Calculated properties

orthorhombic Ti11Ir4Ga9 (space group Cmmm) by r²SCAN => states at Fermi level with spin-orbit coupling 0.38 per eV per atom
tetragonal Pt5ZnAs (space group P4/mmm) by r²SCAN => states at Fermi level with spin-orbit coupling 0.47 per eV per atom